Simulation summary

With GGA-PBEsol, we obtain for Pb3GeO6 (space group #148) (on the lattice of Pb3SnO6) (remark: without LO-TO splitting) a highest phonon wavenumber at q = 0 (without LO–TO splitting) of 535 cm^-1.

With r²SCAN+rVV10, we obtain for CuGaI3Br (space group P1) a heat of formation of -0.52 eV per atom.

Calculations on KSmTe2 (space group #166) with r²SCAN+rVV10 yield an electron effective mass m* of 0.48 m_0.

Calculations on ScCrTeO6 (space group P-31c) with r²SCAN+U yield a size of the Cr NMR quadrupolar coupling CQ of 2.84 MHz, a highest NQR transition frequency for Cr of 1.42 MHz, a zz component of the Te electric-field-gradient tensor in its principal axis system of 3.10 ×10²¹ V/m², a Te-site field-gradient asymmetry parameter of 0.03, a zz component of the O electric-field-gradient tensor in its principal axis system of 9.95 ×10²¹ V/m² and an O-site field-gradient asymmetry parameter of 0.89.

With r²SCAN, we obtain for La2Pd3InGa4 (space group #115) a real part ε1 of the complex permittivity for 633 nm light of -4.6 and an Im(ε) at 633 nm of 16.

Calculations on PtPdSi (space group #129) with vdW-DF-cx yield a DOS near EF (about ±0.2 eV) of 0.146 states/eV per atom.

With r²SCAN, we obtain for Mg6In2N (space group #225) a number of electrons in occupied 5s states per In atom of 1.7, a centre of gravity of the occupied In 5s states with respect to the Fermi energy of -5.77 eV, a number of electrons in occupied 5p states per In atom of 3.5, a centre of gravity of the occupied In 5p states with respect to the Fermi energy of -2.42 eV, a number of electrons in occupied 2p states per N atom of 5.0 and a centre of gravity of the occupied N 2p states with respect to the Fermi energy of -3.97 eV.

Calculations on BiMoO4F (space group P21/c) with r²SCAN yield an Eg (r2SCAN, no SOC) of 3.33 eV.

With rVV10, we obtain for Nb2MoS5Se (space group Cm) an average volume per atom of 19.9 Å³ per atom.

Calculations on Ce3Cd2As6 (space group #2) with r²SCAN yield a shortest Cd–As distance of 2.63 Å, a minimum As–As interatomic distance of 2.66 Å and a shortest Ce–As distance of 3.05 Å.

Calculations on Hf2CoB2 (space group Cmmm) with r²SCAN yield a saturation magnetization of 0.23 T and a spin polarisation at the Fermi level of 50 %.

Calculations on Rb2K2BeAs2 (space group #166) with PET-OMAD-S (machine-learned potential) yield a heat of formation of -0.37 eV per atom.